1. KPrSe2O8 in #14: HSE06 (remark: 4f levels left out) computed least direct gap 5.88 eV
2. CdKCs2F6 in #225: HSE06 sizes of the largest moments within atomic spheres (F) 0.26 μB, sizes of the largest moments within atomic spheres (Cd) 0.23 μB
3. Co3NiO8 in #166: r2SCAN+U+rVV10 highest phonon frequency 711 cm-1, highest longitudinal phonon frequency at gamma 711 cm-1, mean phonon frequency 462 cm-1, Debye temperature of the mean phonon frequency 886 K, widest phonon gap 0 cm-1, zero point energy 85.9 meV/atom
4. NbIn6SbTe4 in #12: OFR2 density of states within about 0.4 eV of the Fermi level 0.473 states/eV per atom
5. RuNa2O3 (010) surface in #15, a half layer of Na2Ru2 termination above 2 O, from the bulk band edges: r²SCAN surface ionization energy 3.5 eV
6. LaSrN2 in #12: r²SCAN elastic constant (C11) 122 GPa, elastic constant (C12) 27.0 GPa, elastic constant (C13) 25.2 GPa, elastic constant (C22) 120 GPa, elastic constant (C23) 35.9 GPa, elastic constant (C33) 93.9 GPa
7. NiCu2Al2 in Cm, (010) surface, 3.5 Å film: PBEsol work function 4.3 eV
8. CO2 phase III, +1.5% biaxial strain in the (010) plane: r2SCAN+D4 energy relative to the unstrained cell 0.336 meV/atom, mean in-plane stress, positive in tension 0.253 GPa
9. CoFeMn2Ba2P4 in #21: HLE17 density of states within about 0.2 eV of the Fermi level 0.702 states/eV per atom
10. AgMg3 in #59: r²SCAN resistivity times mean free path along worst axis 11.9 ×10⁻¹⁶ Ω m²
11. CoV2S6 in C2/m, at 600 K: r2SCAN+rVV10 frequency below which heat is carried (50%) 71 cm-1, frequency below which heat is carried (90%) 195 cm-1
12. monoclinic ZrO2 in #14, Ge–Ge complex (GeZr–GeZr): HSE06 net spin moment (charge +1) 1 μB, net spin moment (charge 0) 0 μB, net spin moment (charge -2) 0 μB, net spin moment (charge -4) 0 μB
13. a-Si0.87B0.13O1.94: r²SCAN (remark: a learned potential made the glass) static dielectric constant 3.682
14. MgRbBr3 (20-21) surface in #194: r2SCAN+rVV10 surface energy 0.2 J/m2
15. GaGeBr in #63: HSE06 computed band gap 0.9 eV
16. corundum-type Nb2Mg4O9: HSE06 net magnetic moment 0.0 μB/atom